1. Al5As2Sb3 (space group I-4m2): LDA cell volume V 516.9 Å³, number of formula units Z 2, volume per atom 25.84 Å³
2. MnCo2ZnC (space group #123): r2SCAN cell volume V (5 atoms) 55.30 Å³
3. (SF3)(BF4) (space group #9): HSE06+D3 cell volume V 540.0 Å³, number of atoms in the cell 36
4. GeTe2 (space group #14): r²SCAN+D4 cell volume V 414.4 Å³, number of formula units Z 4
5. La5Te (space group #123): r2SCAN cell volume V (6 atoms) 214.9 Å³
6. β-HfB2O5: PBE+D3 cell volume V 274.2 Å³, number of atoms in the cell 32, volume per atom 8.570 Å³
7. LaTaN2F2 (space group #36): PBE cell volume V (Z = 4) 359.8 Å³, volume per atom 14.99 Å³
8. ZnPbSb2 (space group #122): PBEsol cell volume V 518.0 Å³, number of formula units Z 4